Compound  Symmetry  Functional  Volume [Å³/atom]
Ge₂NSc₂Y₂  I4/mmm  r²SCAN  20.0